DFT results

[r2SCAN+rVV10] CuInTe2(001) [I-42d] with a HfS2(0001) [P-3m1] overlayer: work of separation = 0.144 J/m², shortest distance across = 3.47 Å, interface dipole = 0.139 eV
[r2SCAN+rVV10] InAs(110) [F-43m] with a GaN(110) [F-43m] overlayer, fit 3: work of separation = 1.03 J/m², shortest distance across = 1.93 Å, interface dipole = 0.331 eV
[r2SCAN+rVV10] SeO2(100) [P42/mbc] with a CaPdF6(01-12) [R-3] overlayer: work of separation = 0.484 J/m², shortest distance across = 2.31 Å, interface dipole = 0.262 eV
[r2SCAN+rVV10] P-3m1 Tm2O2S(0001) on R-3c AlF3(0001): work of separation = 0.790 J/m², shortest distance across = 1.78 Å, interface dipole = -1.25 eV
[r2SCAN+rVV10] In2Si2O7(110) [C2/m] with a ZrO2(110) [P21/c] overlayer: work of separation = 1.58 J/m², shortest distance across = 2.10 Å, interface dipole = -1.04 eV
[r2SCAN+rVV10] InGaP2(112) [P-4m2] [zincblende (110)] with a Si3Ge(112) [P-4m2] [diamond structure (110)] overlayer: work of separation = 2.43 J/m², shortest distance across = 2.28 Å, interface dipole = 0.21 eV
[r2SCAN+rVV10] Pmmn RuB2(110) on F-43m SiGe(110) (remark: this method failed a lab check: work of separation): work of separation = 2.98 J/m²
[r2SCAN+rVV10] TiN(100) [Fm-3m] with an AlTi4N3(0001) [P63/mmc] overlayer: work of separation = 3.06 J/m², shortest distance across = 2.13 Å, contact potential = 2.07 eV
[r2SCAN+rVV10] Sm2O2S(0001) [P-3m1] with a BiOBr(001) [P4/nmm] overlayer, fit 2: work of separation = 0.279 J/m², shortest distance across = 3.13 Å, interface dipole = -0.0310 eV
[r2SCAN+rVV10] Sr4As2O(001) [I4/mmm] with a RhSi(100) [P213] overlayer (remark: this method failed a lab check: work of separation): work of separation = 1.51 J/m²
[r2SCAN+rVV10] Ge(110) [Fd-3m] with a Pb2ZrTiO6(110) [I4mm] [perovskite (100)] overlayer, fit 3: work of separation = 0.963 J/m², shortest distance across = 1.83 Å, interface dipole = -1.95 eV
[r2SCAN+rVV10] Gd2Ti2O7(100) [Fd-3m] with a CaTe(100) [Fm-3m] overlayer: work of separation = 0.700 J/m², shortest distance across = 2.15 Å, interface dipole = 0.543 eV
[r2SCAN+rVV10] SnSe(010) [Cmcm] with a BaMg2Bi2(0001) [P-3m1] overlayer: work of separation = 0.64 J/m², shortest distance across = 2.73 Å
[r2SCAN+rVV10] ZnF2(100) [P42/mnm] with an AlInAs2(001) [P-4m2] [zincblende (100)] overlayer: work of separation = 0.380 J/m², shortest distance across = 2.35 Å, interface dipole = -0.263 eV
[r2SCAN+rVV10] LaRh(010) [Cmcm] with a Pt3Ge2(001) [Pnma] overlayer: work of separation = 2.42 J/m², shortest distance across = 2.37 Å, contact potential = 2.20 eV
[r2SCAN+rVV10] Pt(001) deposited on rhombohedral perovskite-type LaAlO3(10−10) (remark: this method failed a lab check: a work of adhesion's change between two substrates): work of separation = 1.30 J/m², work of adhesion (at most twice the metal's surface energy) = 1.30 J/m², contact angle = 119 degrees
[r2SCAN+rVV10] I4/mcm V5Si3(101) on Pmmn Cu3Al(100): work of separation = 3.37 J/m², shortest distance across = 2.35 Å, contact potential = -0.651 eV
[r2SCAN+rVV10] PbBi2S4(001) [Pnma] with a Ni3Se2(01-12) [R32] overlayer (remark: this method failed a lab check: work of separation): work of separation = 0.710 J/m²
[r2SCAN+rVV10] TiSi2(010) [Fddd] with a Pd3S(001) [Cmcm] overlayer, fit 3: work of separation = 3.47 J/m², shortest distance across = 2.32 Å, contact potential = 0.620 eV
[r2SCAN+rVV10] Sr2GeSe4(010) [Ama2] with a VH2(110) [Fm-3m] overlayer (remark: this method failed a lab check: work of separation): work of separation = 0.861 J/m²
[r2SCAN+rVV10] BN(0001) [P63/mmc] with a Na2HgO2(001) [I4/mmm] overlayer: work of separation = 0.326 J/m², shortest distance across = 2.83 Å, interface dipole = -0.144 eV
[r2SCAN+rVV10] MgPSe3(0001) [R-3] with a HfW2(111) [Fd-3m] overlayer (remark: this method failed a lab check: work of separation): work of separation = 3.01 J/m²
[r2SCAN+rVV10] Hf2S(0001) [P63/mmc] with a Cu3Au(111) [Pm-3m] overlayer: work of separation = 3.79 J/m², shortest distance across = 2.62 Å, contact potential = 0.59 eV
[r2SCAN+rVV10] Pm-3m YZn(110) on Im-3m Nb(110): work of separation = 2.99 J/m², shortest distance across = 2.65 Å, contact potential = -1.02 eV
[r2SCAN+rVV10] InS(010) [Pnnm] with an IrO2(100) [P42/mnm] overlayer (remark: this method failed a lab check: work of separation): work of separation = 2.40 J/m²
[r2SCAN+rVV10] stack of two VSe2 monolayers (remark: this method failed a lab check: work of separation): work of separation = 0.352 J/m²
[r2SCAN+rVV10] Sn(100) on TiO2-ended BaTiO3(001) (cubic perovskite structure) (remark: this method failed a lab check: a work of adhesion's change between two substrates): work of separation = 0.700 J/m², work of adhesion (at most twice the metal's surface energy) = 0.703 J/m², contact angle = 79.4 degrees
[r2SCAN+rVV10] 4H SiC(11-20) with a NiSi(001) [Pnma] overlayer (remark: this method failed a lab check: work of separation): work of separation = 3.15 J/m²
[r2SCAN+rVV10] LaSeF(0001) [P63/mmc] with a Ta2Ni(110) [I4/mcm] overlayer (remark: this method failed a lab check: work of separation): work of separation = 1.82 J/m²
[r2SCAN+rVV10] bilayer SbI3: work of separation = 0.195 J/m², shear stiffness = 9.60 GPa/nm, gap between the layers' outermost nuclei = 3.37 Å
[r2SCAN+rVV10] MgF2(100) [P42/mnm] with a Ti5Si4(001) [P41212] overlayer, fit 2 (remark: this method failed a lab check: work of separation): work of separation = 0.983 J/m²
[r2SCAN+rVV10] Cmcm SrSn(010) on P-6m2 InSe(0001) (remark: this method failed a lab check: work of separation): work of separation = 0.73 J/m²